According to r2SCAN+rVV10, the 119Sn Mössbauer spectrum of I8In2Sn (C2/m) has a δ(Sn) relative to CaSnO3 or SnO2 of 4.06 mm/s, a quadrupolar splitting for Sn of -0.20 mm/s, an EFG tensor eigenvalue Vzz for Sn of 2.23 ×10²¹ V/m² and a ηQ(Sn) of 0.75.

At the DFT (r2SCAN) level, the 119Sn Mössbauer spectrum of LaAu2Sn2 (I4/mmm) shows a δ(Sn) relative to CaSnO3 or SnO2 of 2.08 mm/s, a quadrupolar splitting for Sn of 1.18 mm/s, an EFG tensor eigenvalue Vzz for Sn of -14.2 ×10²¹ V/m² and a ηQ(Sn) of 0.00.